DFT results

## YAuIn in F-43m
r2SCAN results
cell volume (12 atoms): 306.5 Å³

## Zn3Pt6CoNi2 in C2/m
r2SCAN results
volume of the conventional unit cell: 328.5 Å³
number of formula units Z: 2

## Nb2Co2SiGe in P-4m2
OFR2 results
unit cell volume (6 atoms): 88.38 Å³
volume per atom: 14.73 Å³

## B2 MgAg in Pm-3m
r2SCAN+rVV10 results
volume of the unit cell: 35.42 Å³
number of atoms in the cell: 2
volume per atom: 17.71 Å³

## LiTa3N4 in Pnnm
r2SCAN results
volume of the conventional unit cell: 161.3 Å³
number of formula units Z: 2

## orthorhombic NiSi in Pnma
OFR2 results
unit cell volume: 94.98 Å³
number of atoms in the cell: 8

## Fe2Co3Al in P4/nmm
r2SCAN results
conventional cell volume (Z = 2): 136.8 Å³

## In3BAl2N6 in Cm
PBE results
unit cell volume (24 atoms): 295.8 Å³
volume per atom: 12.33 Å³

## Pd5AgP in P4/mmm
r2SCAN results
conventional cell volume: 106.9 Å³
number of atoms in the cell: 7

## In3P2Sb in Pmm2
PBEsol results
volume of the unit cell (12 atoms): 338.9 Å³

## NbW2 in I4/mmm
PBE results
unit-cell volume: 100.2 Å³
number of formula units Z: 2
volume per atom: 16.70 Å³

## portlandite (Ca(OH)2)
BLYP results
volume of the conventional unit cell (5 atoms): 60.30 Å³

## SiS in Cmc2_1
r2SCAN+D3(BJ) results
unit cell volume: 176.6 Å³
number of formula units Z: 4
volume per atom: 22.08 Å³

## Sr2CaInN in P4/mmm
PBEsol results
volume of the unit cell (Z = 1): 133.8 Å³

## MoS3 in P-1
r2SCAN results
cell volume V: 1404 Å³
number of atoms in the cell: 64
volume per atom: 21.94 Å³

## La2AsSe in P4/mmm
r2SCAN results
volume of the conventional unit cell (Z = 1): 116.2 Å³

## Pb4ZnSe4Te in P3m1
PET-OMAD-S (machine-learned potential) results
volume of the unit cell: 289.4 Å³
number of formula units Z: 1
volume per atom: 28.94 Å³

## Co2F7 in P1
r2SCAN+U results
cell volume V: 112.0 Å³
number of atoms in the cell: 9

## Na4Cu6O5 in P-62c
r2SCAN results
unit cell volume: 408.9 Å³
number of formula units Z: 2
volume per atom: 13.63 Å³

## MnPdAs in P2_1/m
r2SCAN results
volume of the unit cell (6 atoms): 93.96 Å³
volume per atom: 15.66 Å³

## NaInAsH in P63mc
HSE06 results
unit cell volume (8 atoms): 172.2 Å³

## MgAl2O4 in I-42d
r2SCAN results
conventional cell volume (Z = 4): 308.6 Å³

## Zn2Al in Cmmm
SCAN+rVV10 results
volume of the unit cell (12 atoms): 175.9 Å³

## Si3C2S2 in P-4m2
r2SCAN+rVV10 results
volume of the unit cell (7 atoms): 101.5 Å³

## Sc2Ni3As in P6_3/mmc
r2SCAN results
conventional cell volume: 167.6 Å³
number of atoms in the cell: 12
volume per atom: 13.97 Å³

## AcTlTe2 in R-3m
HSE06 results
volume of the unit cell (hexagonal axes, 12 atoms): 488.5 Å³
volume per atom: 40.71 Å³

## Nb6OsPt in Pm-3
r2SCAN results
unit-cell volume (8 atoms): 137.4 Å³

## NiFeSiO4 in Pnma
r2SCAN+U results
unit-cell volume (Z = 4): 297.6 Å³

## V7Rh6 in R-3m
r2SCAN results
remark: doubtful
unit-cell volume (hexagonal axes, 39 atoms): 553.1 Å³

## MgGeSb2O8 in C2/m
vdW-DF2 results
unit cell volume: 323.7 Å³
number of formula units Z: 2

## Ag2IBr in P4/nmm
PET-OMAD-S (machine-learned potential) results
unit cell volume (8 atoms): 199.8 Å³

## Cu2InAlS4 in I-42m
r2SCAN results
cell volume: 314.6 Å³
number of formula units Z: 2